Calculations on a vacancy on the Sb sublattice in α-MgAgSb (at the allowed chemical potentials that minimize its formation energy) with r2SCAN with HSE06 band edges (remark: further charges may be stable) yield a formation energy for EF in the middle of the band gap of 1.65 eV.

With HSE06, we obtain for Y2Rh2PbSi in Imma a V/N of 21 A^3/atom.

Calculations on Sc2FeGa in P4/mmm with r2SCAN yield a ⟨q_Bader⟩(Sc) of 1.39 e, a ⟨q_Bader⟩(Fe) of -1.44 e and a ⟨q_Bader⟩(Ga) of -1.34 e.

With MACE-MPA-0 (machine-learned potential), we obtain for Cd5PbS5Te in P3m1 a V/N of 29 A^3/atom.

With r2SCAN, we obtain for Y3Mn4Ge4 in Immm a C11 of 176 GPa, a C12 of 61.2 GPa, a C13 of 39.7 GPa, a C22 of 141 GPa, a C23 of 37.4 GPa and a C33 of 194 GPa.

Calculations on Nb5CuB3 in Pmmn with r2SCAN yield a density of 7.98 g cm⁻³, an energy relative to the most stable decomposition products of 52 meV atom⁻¹, a cohesive energy of the solid of 6.61 eV/atom and an electronic density of states at the Fermi level N(EF) of 0.46 per eV per atom.

With HSE06, we obtain for ScNi4Bi in F-43m a computed E_gap of 0.0 eV.

With r2SCAN, we obtain for Ca2Ge2Si in C2/m a shear modulus μ of 31.7 GPa, an elastic modulus (E) of 78.8 GPa, a ν of 0.24, a density of 3.67 g cm⁻³, a bulk modulus of 49.7 GPa and a universal elastic anisotropy index of 0.57.

Calculations on Ba2In2O5 in Pmm2 with r2SCAN yield a vibrational contribution to the free energy at 50 K of 46 meV atom⁻¹, a vibrational contribution to the free energy at 100 K of 43 meV atom⁻¹, a vibrational contribution to the free energy at 200 K of 27 meV atom⁻¹, a vibrational contribution to the free energy at 298 K of 2 meV atom⁻¹, a vibrational contribution to the free energy at 600 K of -114 meV atom⁻¹ and a vibrational contribution to the free energy at 1000 K of -325 meV atom⁻¹.

With HSE06, we obtain for Ti on Ga's site next to Zr on Ga's site in β-Ga2O3 in C2/m (remark: shallow levels aren't counted) a highest stable q of 2 e and a lowest stable net charge of 1 e.

With PBEsol, we obtain for CdZnSe2 in Pna2_1 a V/N of 25 A^3/atom.

Calculations on NiAgCu6 in Pmm2 (+1% isotropic strain within the (010) plane) with r2SCAN yield a longest Ni–X distance (X = first-shell neighbor) of 2.639 angstrom and an out-of-plane strain ε⊥ for the (010) orientation of -0.717 %.

Calculations on C on O's site in β-PtO2 in Pnnm (in equilibrium with the phases into which the crystal would decompose) with r2SCAN with HSE06 band edges (remark: further charges may be stable) yield a formation energy for EF in the middle of the band gap of 4.27 eV.

Calculations on the (100) tetragonal TlS surface in I4/mcm (S-terminated, with 2 Tl beneath, from the bulk band edges) with r2SCAN+rVV10 yield a surface ionization potential (IP) of 5.6 eV.

With r2SCAN, we obtain for Li6OCl4 in R-3c a hole eff. mass (c direction) of 0.49 m_e.

Calculations on TiTaV2O6 in P1 with r2SCAN+U yield an incompressibility of 184 GPa.

Calculations on HfZrFe7 in Cm with PBEsol+DMFT yield a maximum long-time d-shell magnetic moment in the paramagnetic phase of 1.351 Bohr magnetons, a largest unscreened (instantaneous) d-shell local moment of 2.170 Bohr magnetons and a mass enhancement m*/m of 2.602.

With r2SCAN with HSE06 band edges, we obtain for a Mg substitutional on Sc in Sc11Nb3O24 in P1 (under growth conditions most conducive to the defect, on the 1a site at (0.02, 0.8, 0.68)) (remark: further charges may be stable) a defect formation energy of the +2 charge state for EF at the valence band edge of 0.12 eV, a defect formation energy of the 0 charge state for EF at the valence band edge of 1.70 eV and a defect formation energy of the -1 charge state for EF at the valence band edge of 2.63 eV.

With DD-RSH-CAM, we obtain for C on N's site in Na4CdU3N8 in R-3m (site 6c at 0 0 0.23) a transition level ε(2+/3+) measured from the VBM of 0.90 eV and a transition level ε(2+/3+) measured down from the CBM of 1.88 eV.

With r2SCAN, we obtain for La2Zn3GaAl4 in P-4m2 a computed E_gap of 0.0 eV.

With MEAM (force field), we obtain for MoPt4 in I4/m a c44 of 86.86 GPa, a Voigt-Reuss-Hill Poisson ratio ν_VRH of 0.386, a longitudinal acoustic velocity (polycrystalline average) of 4.291 km s⁻¹, a vt (polycrystal) of 1.847 km s⁻¹ and a θD^el of 252.4 K.

With r2SCAN+D4, we obtain for GeSiAs in R-3m (temperature: 300) a κL along the highest-κ direction at room temperature (r2SCAN, BTE) of 55.51 W m-1 K-1, an average lattice thermal conductivity κL at room temperature without isotope scattering (Boltzmann transport equation, r2SCAN) of 42.31 W m-1 K-1, a four-phonon contribution to the total scattering rate of heat-carrying phonons at room temperature (BTE, r2SCAN) of 8.7 %, a thermal-conductivity-weighted median phonon mean free path at room temperature from r2SCAN BTE calculations of 188.3 nm, a lattice thermal conductivity along the a axis at room temperature from the Boltzmann transport equation with r2SCAN of 55.51 W m-1 K-1 and a lattice thermal conductivity along the b axis at room temperature (BTE, r2SCAN) of 55.51 W m-1 K-1.

With r2SCAN, we obtain for Hf4Co7Si4 in P-43m a largest atom-resolved magnetic moment of 1.26 Bohr magnetons, a saturation magnetic polarisation Js of 0.33 T, an unsigned degree of spin polarisation at EF of 45 % and a lowest energy among non-FM spin configurations, referenced to FM of 25 meV per magnetic atom.

Calculations on Al3SiBC2 in R3m with HSEsol yield a computed Eg (direct) of 2.00 eV, a density of 3.00 g cm⁻³ and an energy relative to the most stable decomposition products of 139 meV atom⁻¹.

With PBEsol, we obtain for Al3GaNPAs2 in Cm a median energy of optical excitations of 4.333 eV.

With r2SCAN, we obtain for Pd2Au8Zn in C2/m a minimum gold–zinc bond distance d_min of 2.81 angstrom, a minimum palladium–gold bond distance d_min of 2.83 angstrom and an Au–Au nearest-neighbor distance of 2.84 angstrom.

With r2SCAN, we obtain for ZrTa2C3 in P-3m1 a density of 11.59 g cm⁻³, an energy relative to the most stable decomposition products of -1 meV atom⁻¹, a cohesive energy of the solid of 8.21 eV/atom and an electronic density of states at the Fermi level N(EF) of 0.27 per eV per atom.

With r2SCAN, we obtain for Ca2NbIr4Ge3 in P-4m2 a shear modulus μ of 51.7 GPa, an elastic modulus (E) of 139 GPa, a ν of 0.34, a density of 10.5 g cm⁻³, a bulk modulus of 146 GPa and a universal elastic anisotropy index of 0.60.

Calculations on MgCdSSe in Pm with HSE06 yield a V/N of 26 A^3/atom.

Calculations on Na2TiO2S in C2/c with r2SCAN yield an electron density-of-states effective mass of 3.3 m_e, a CB effective density of states at room temperature of 1.5e+20 per cm³, a splitting between the lowest and second-lowest conduction bands of 0.17 eV, a hole effective mass of 1.9 m_e, a density of states effective mass of holes of 4.8 m_e and a NV (300 K) of 2.7e+20 per cm³.

Calculations on Pd2PtCu2Au2 in C2/m with r2SCAN yield an avg. Im ε_inter for λ from 800 to 2500 nm of 53.

With r2SCAN, we obtain for Cu2Au4Ga in I4/mmm an incompressibility of 134 GPa.